BiPd (P63/mmc); PET-MAD-S 1.6 (machine-learned potential); unit cell volume: 90.57 Å³; number of formula units Z: 2
LuNiCuZn (R3m); PET-OMat-S (machine-learned potential); unit cell volume (hexagonal axes, 12 atoms): 195.7 Å³; volume per atom: 16.31 Å³
Mn2FeAs (F-43m); DFT (PBEsol); unit cell volume: 178.7 Å³; number of formula units Z: 4
ordered BaS₀.₅Te₀.₅ (P4/mmm); WC; unit cell volume (4 atoms): 149.0 Å³
PtCu₄ (Immm); MACE-MPA-0 (machine-learned potential); unit cell volume: 128.2 Å³; number of formula units Z: 2
K3LuAs2 (Ibam); r2SCAN+rVV10; unit cell volume (Z = 4): 833.3 Å³
Sb₂S₂Te (I4/mmm); DFT (PBE); unit cell volume (10 atoms): 262.3 Å³
Rh₃Ru₅ (I4̄m2); PET-OMAD-S (machine-learned potential); unit cell volume (Z = 2): 214.2 Å³
H₂Cd₂O₃ (P3̄m1); r2SCAN+D3(BJ); unit cell volume: 76.31 Å³; number of atoms in the cell: 7; volume per atom: 10.90 Å³
Ga₆AsP₅ (R3); DFT (r2SCAN); unit cell volume (hexagonal axes): 742.3 Å³; number of formula units Z: 3
Bi₄O₂(SO₄)S₃ (P1̄); r2SCAN+rVV10; unit cell volume: 995.7 Å³; number of formula units Z: 4; volume per atom: 17.78 Å³
Zr₄C₃Se (R3̄m); DFT (r2SCAN); unit cell volume (hexagonal axes, Z = 3): 356.9 Å³; volume per atom: 14.87 Å³
AuSb₈ (P3̄m1); DFT (PBEsol); unit cell volume (9 atoms): 251.2 Å³; volume per atom: 27.91 Å³
CuPt-type InGaAs₂; DFT (PBE); unit cell volume (hexagonal axes): 320.5 Å³; number of formula units Z: 3
Sc₅Ir₂Sn₄ (Pbam); DFT (r2SCAN); unit cell volume (22 atoms): 451.4 Å³
CoNiCu (P3m1); EAM (force field); unit cell volume (Z = 1): 33.78 Å³
cristobalite-type boron phosphate (I4̄); r2SCAN+D3; unit cell volume: 124.0 Å³; number of formula units Z: 2
KLiNi₂O₄ (C2/m); r2SCAN+U; unit cell volume: 160.0 Å³; number of formula units Z: 2
TiNbGa6 (P4/mmm); DFT (r2SCAN); unit cell volume (8 atoms): 124.4 Å³
Y₄NiGa₁₂ (Im3̄m); DFT (PBE); unit cell volume: 636.8 Å³; number of atoms in the cell: 34
ordered In₀.₂₅Al₀.₇₅As (Fmm2); DFT (r2SCAN); unit cell volume (32 atoms): 771.1 Å³
Li₂MgBi (P4/mmm); DFT (PBEsol); unit cell volume: 83.83 Å³; number of atoms in the cell: 4
B2 TmAu; DFT (PBEsol); unit cell volume: 44.14 Å³; number of formula units Z: 1
Mg₃In₂Si₃O₁₂ (Pnma); DFT (r2SCAN); unit cell volume: 920.0 Å³; number of formula units Z: 4